DFT results

Within PBE+D3(BJ), MgSn₅O₆ in P4mm is found to have a unit cell volume (12 atoms) of 208.0 Å³ and a volume per atom of 17.34 Å³.
Within r²SCAN, Rh2Al3 in P-3m1 is found to have a unit cell volume of 76.30 Å³ and a number of atoms in the cell of 5.
Within N12, PtIn₂ in Fm3̄m is found to have a cell volume V (12 atoms) of 260.8 Å³.
Fe2PtPdNi4 in Pmm2 was studied in EAM (force field), where its cell volume (8 atoms) equals 95.23 Å³ and its volume per atom equals 11.90 Å³.
MnCo₂Al₄ in R3̄m was studied in GGA-PBEsol (remark: not the ground state), where its unit cell volume (hexagonal axes) equals 274.0 Å³ and its number of atoms in the cell equals 21.
Ru₂MnGe in Fm3̄m was studied in r2SCAN+D4, where its unit-cell volume (16 atoms) equals 211.5 Å³ and its volume per atom equals 13.22 Å³.
ScPt2Ga in P4/mmm was studied in r²SCAN, where its cell volume V (Z = 1) equals 65.01 Å³.
Within PET-MAD-S 1.6 (machine-learned potential), Ba₂RuN₂ in I4/mmm is found to have a volume of the conventional unit cell (10 atoms) of 224.4 Å³ and a volume per atom of 22.44 Å³.
Within r²SCAN, ZrNbZn₆ in Fm3̄m is found to have a unit cell volume of 498.2 Å³ and a number of formula units Z of 4.
Within LDA, Ge₂SbGaTe₅ in P3m1 is found to have a unit cell volume of 245.6 Å³, a number of formula units Z of 1 and a volume per atom of 27.29 Å³.
Within PET-OMat-S (machine-learned potential), SrCaPb₂TeSe₃ in Pm is found to have a unit cell volume of 249.9 Å³, a number of formula units Z of 1 and a volume per atom of 31.24 Å³.
Within rev-vdW-DF2, GaSF in Amm2 is found to have a unit-cell volume of 114.7 Å³, a number of atoms in the cell of 6 and a volume per atom of 19.11 Å³.
Within r²SCAN, Ba₂SrAu₃In₉ in Fmm2 is found to have a volume of the unit cell (Z = 4) of 1644 Å³ and a volume per atom of 27.40 Å³.
Within SevenNet-0 (machine-learned potential), Cs2KInH4 in Cm is found to have a cell volume V (Z = 2) of 449.2 Å³ and a volume per atom of 28.07 Å³.
GeBrCl₄ in P3̄ was studied in optB86b-vdW, where its cell volume V equals 428.0 Å³, its number of formula units Z equals 2 and its volume per atom equals 35.67 Å³.
CuAu₂In in P4/mmm was studied in r²SCAN, where its conventional cell volume equals 67.95 Å³ and its number of atoms in the cell equals 4.